HSE06, as a correction to r2SCAN+rVV10 gives the (010) surface of Te₂SeO₇ [Pmn2₁] a surface ionization energy I from DFT-HSE06 of 8.96 eV and a surface HSE06 electron affinity of 4.36 eV.